When hexagonal zirconium monoxide is calculated with r2SCAN, the cell volume (Z = 3) is 77.30 Å³.

When TiMoCu2 in P4mm is calculated with EAM (force field) (remark: doubtful: it relaxed to a cell whose proportions differ from the given one's by over 8%), the cell volume (Z = 1) is 58.45 Å³.

When HfTi2Ru2NiGa2Al in No. 38 is calculated with r2SCAN, the unit cell volume is 271.5 Å³ and the number of atoms in the cell is 18.

We ran r2SCAN+rVV10 on NbReO6 in No. 99 and found that its unit cell volume (8 atoms) is 113.8 Å³.

We ran PET-OMat-S (machine-learned potential) on BaSi (barium monosilicide) in No. 63 and found that its cell volume V is 255.9 Å³ and its number of atoms in the cell is 8.

We ran r2SCAN on Cs2SnCl4Br2 in No. 139 and found that its conventional cell volume (Z = 2) is 605.7 Å³.

When Ge3Si2 in R-3m is calculated with LDA, the cell volume (hexagonal axes) is 624.9 Å³ and the number of formula units Z is 6.

When PrRu2B2 in No. 70 is calculated with r2SCAN, the volume of the unit cell is 597.6 Å³ and the number of atoms in the cell is 40.